When α-Co₂Si is calculated with r2SCAN, the mass density is 7.74 g/cc, the signed distance to the hull of all other phases (positive above) is 4 meV per atom, the cohesion energy is 5.02 eV per atom and the D(EF) is 0.47 per eV per atom. Experimentally, it has a density of 7.28 g/cm³ (C37).